DFT results

Compound	Space group	Method	Result
Ti5La4Si4O22	C2/m	r2SCAN+U	magnetisation 0.054 T
AlCuTi2	P4/mmm	r²SCAN	magnetisation 0.34 T; spin polarisation at Fermi level 11 %